A nearest-neighbor Va_O–Mg_Zn pair in InGaZnO4 [P2/m] (an ordered alloy) was studied in DFT-HSE06, where its binding energy (positive if they attract) (Mg_Zn(0) + v_O(+2) → Mg_Zn–v_O(+2)) equals -0.38 eV and its binding energy (positive if they attract) (Mg_Zn(0) + v_O(0) → Mg_Zn–v_O(0)) equals -0.42 eV.
A nearest-neighbor Va_O–Va_Ge pair in argutite (GeO2) was studied in DFT-HSE06 (remark: v_Ge–v_O can rearrange into a lower defect; v_Ge(-4) may not be converged; v_Ge can rearrange into a lower defect), where its binding energy (positive if they attract) (v_Ge(-4) + v_O(+2) → v_Ge–v_O(-2)) equals 4.53 eV.
Within PBE0, a nearest-neighbor Va_Ga–Ge_Ga pair in monoclinic Ga2O3 (remark: the host may rearrange around Ge_Ga–v_Ga(+1); v_Ga can rearrange into a lower defect) is found to have a binding energy (positive if they attract) (Ge_Ga(+1) + v_Ga(0) → Ge_Ga–v_Ga(+1)) of 0.01 eV.
A nearest-neighbor Zr_Hf–Ba_Hf pair in monoclinic HfO2 [P2_1/c] was studied in DFT-HSE06 (remark: the host may rearrange around Ba_Hf–Zr_Hf(0); the host may rearrange around Ba_Hf(0)), where its binding energy (positive if they attract) (Ba_Hf(0) + Zr_Hf(0) → Ba_Hf–Zr_Hf(0)) equals 0.04 eV.
Si on La's site next to Si on La's site in hexagonal La2O3 [P-3m1] was studied in DFT-HSE06, where its binding energy (positive if they attract) (Si_La(+1) + Si_La(+1) + h⁺ → Si_La–Si_La(+3)) equals 0.29 eV, its binding energy (positive if they attract) (Si_La(+1) + Si_La(+1) → Si_La–Si_La(+2)) equals -0.10 eV and its binding energy (positive if they attract) (Si_La(-1) + Si_La(+1) → Si_La–Si_La(0)) equals 0.67 eV.
Within PBE0, a nearest-neighbor Y_Zr–W_Hf pair in HfZrO4 [Pc] (an ordered alloy) (remark: some electrons of W_Hf–Y_Zr(-4) may be the host's own; some electrons of W_Hf(-3) may be the host's own) is found to have a binding energy (positive if they attract) (W_Hf(-3) + Y_Zr(-1) → W_Hf–Y_Zr(-4)) of -0.31 eV.
Within DFT-HSE06, a nearest-neighbor S_N–Ca_Ga pair in wurtzite GaN is found to have a binding energy (positive if they attract) (Ca_Ga(0) + S_N(+1) → Ca_Ga–S_N(+1)) of 0.25 eV and a binding energy (positive if they attract) (Ca_Ga(-1) + S_N(+1) → Ca_Ga–S_N(0)) of 0.46 eV.
Within DFT-HSE06, a nearest-neighbor Be_C–As_C pair in diamond (C) is found to have a binding energy (positive if they attract) (Fermi level at the valence band's top) of 2.65 eV, a binding energy (positive if they attract) (Fermi level at mid-gap) of 2.33 eV, a binding energy (positive if they attract) (Fermi level at the conduction band's bottom) of 2.13 eV and a binding energy (positive if they attract) (between neutral defects) of 6.22 eV.
A nearest-neighbor Te_Si–Ge_Si pair in diamond cubic Si [Fd-3m] was studied in DFT-r2SCAN, where its binding energy (positive if they attract) (Ge_Si(0) + Te_Si(+2) → Ge_Si–Te_Si(+2)) equals 0.06 eV, its binding energy (positive if they attract) (Ge_Si(0) + Te_Si(+1) → Ge_Si–Te_Si(+1)) equals 0.04 eV and its binding energy (positive if they attract) (Ge_Si(0) + Te_Si(0) → Ge_Si–Te_Si(0)) equals 0.04 eV.
A nearest-neighbor N_O–Li_Zn pair in zincite (ZnO) was studied in DFT-HSE06 (remark: the host may rearrange around Li_Zn–N_O(+4); a level of Li_Zn(0) may be missing; Li_Zn probably holds its hole too weakly here; the host may rearrange around N_O(+3)), where its binding energy (positive if they attract) (Fermi level at the valence band's top) equals 2.95 eV.
Within PBE0, a nearest-neighbor H_i–N_O pair in quartz (SiO2) [P3_221] (remark: N_O–H_i(-2) is lower with its parts further apart) is found to have a binding energy (positive if they attract) (N_O(-1) + H_i(-1) → N_O–H_i(-2)) of -0.93 eV.
Cl on Se's site next to a vacancy of Zn in zinc-blende ZnSe [F-43m] was studied in DFT-HSE06 (remark: the host may rearrange around Cl_Se–v_Zn(+1); the host may rearrange around v_Zn(+1)), where its binding energy (positive if they attract) (Fermi level at the valence band's top) equals 0.69 eV.
A nearest-neighbor Sr_Zr–Nb_Zr pair in monoclinic ZrO2 was studied in DFT-r2SCAN, where its binding energy (positive if they attract) (Nb_Zr(+1) + Sr_Zr(-2) → Nb_Zr–Sr_Zr(-1)) equals 0.56 eV, its binding energy (positive if they attract) (Nb_Zr(0) + Sr_Zr(-2) → Nb_Zr–Sr_Zr(-2)) equals 0.19 eV and its binding energy (positive if they attract) (Nb_Zr(-1) + Sr_Zr(-2) → Nb_Zr–Sr_Zr(-3)) equals -0.21 eV.
A nearest-neighbor Va_P–S_P pair in zinc-blende InP [F-43m] was studied in DFT-HSE06, where its binding energy (positive if they attract) (S_P(+1) + v_P(+1) → S_P–v_P(+2)) equals -0.09 eV.
A nearest-neighbor Va_Sn–N_O pair in α-SnO was studied in DFT-HSE06, where its binding energy (positive if they attract) (Fermi level at the valence band's top) equals -0.75 eV, its binding energy (positive if they attract) (Fermi level at mid-gap) equals -1.10 eV, its binding energy (positive if they attract) (Fermi level at the conduction band's bottom) equals -1.10 eV and its binding energy (positive if they attract) (between neutral defects) equals -0.75 eV.
A nearest-neighbor S_Ge–In_Ge pair in diamond-cubic Ge [Fd-3m] was studied in DFT-r2SCAN, where its binding energy (positive if they attract) (In_Ge(-1) + S_Ge(+2) → In_Ge–S_Ge(+1)) equals 1.27 eV.
A nearest-neighbor H_i–Va_O pair in tetragonal rutile SnO2 was studied in PBE0 (remark: the atom fills the vacancy), where its binding energy (positive if they attract) (v_O(0) + H_i(+1) → v_O–H_i(+1)) equals 0.60 eV.
Nb on Ti's site next to Y on Ti's site in anatase TiO2 [I41/amd] was studied in DFT-HSE06 (remark: the host may rearrange around Nb_Ti–Y_Ti(+2); the host may rearrange around Y_Ti(+1)), where its binding energy (positive if they attract) (Fermi level at the host's own trapped hole's level) equals -0.06 eV.
Within DFT-HSE06, a nearest-neighbor Zr_In–C_O pair in bixbyite In2O3 (remark: the host may rearrange around C_O–Zr_In(+5); C_O–Zr_In(+5) may not be converged; the host may rearrange around C_O(+4)) is found to have a binding energy (positive if they attract) (C_O(+4) + Zr_In(+1) → C_O–Zr_In(+5)) of -1.68 eV.
N on O's site next to Zr on Al's site in α-Al2O3 [R-3c] was studied in DFT-HSE06, where its binding energy (positive if they attract) (N_O(+1) + Zr_Al(+1) → N_O–Zr_Al(+2)) equals -0.05 eV, its binding energy (positive if they attract) (N_O(0) + Zr_Al(+1) → N_O–Zr_Al(+1)) equals 0.12 eV, its binding energy (positive if they attract) (N_O(-1) + Zr_Al(+1) → N_O–Zr_Al(0)) equals 0.94 eV, its binding energy (positive if they attract) (N_O(-1) + Zr_Al(0) → N_O–Zr_Al(-1)) equals 0.17 eV and its binding energy (positive if they attract) (N_O(-1) + Zr_Al(-1) → N_O–Zr_Al(-2)) equals -0.55 eV.
A nearest-neighbor Va_S–Re_Mo pair in 2H-MoS2 was studied in DFT-r2SCAN (remark: the donor level of Re_Mo is probably too deep), where its binding energy (positive if they attract) (Re_Mo(+1) + v_S(0) → Re_Mo–v_S(+1)) equals 0.09 eV, its binding energy (positive if they attract) (Re_Mo(+1) + v_S(-1) → Re_Mo–v_S(0)) equals 0.73 eV and its binding energy (positive if they attract) (Re_Mo(0) + v_S(-1) → Re_Mo–v_S(-1)) equals 0.88 eV.
Within DFT-HSE06, a nearest-neighbor H_i–Na_Cu pair in Cu2O [Pn-3m] is found to have a binding energy (positive if they attract) (Na_Cu(0) + H_i(+1) → Na_Cu–H_i(+1)) of 0.48 eV and a binding energy (positive if they attract) (Na_Cu(0) + H_i(0) → Na_Cu–H_i(0)) of 0.15 eV.
Within DFT-r2SCAN, a nearest-neighbor Va_Y–Ge_Y pair in bixbyite Y2O3 (remark: Ge_Y–v_Y(+2) can rearrange into a lower defect; the host may rearrange around Ge_Y–v_Y(+2); a lower state of Ge_Y–v_Y(+2) may be missing; the host may rearrange around v_Y(+1)) is found to have a binding energy (positive if they attract) (Ge_Y(+1) + v_Y(+1) → Ge_Y–v_Y(+2)) of 0.48 eV.
Hf on Al's site next to Mg on Al's site in wurtzite AlN [P63mc] was studied in DFT-HSE06, where its binding energy (positive if they attract) (Hf_Al(+1) + Mg_Al(0) → Hf_Al–Mg_Al(+1)) equals 0.17 eV, its binding energy (positive if they attract) (Hf_Al(+1) + Mg_Al(-1) → Hf_Al–Mg_Al(0)) equals 0.62 eV and its binding energy (positive if they attract) (Hf_Al(0) + Mg_Al(-1) → Hf_Al–Mg_Al(-1)) equals 0.19 eV.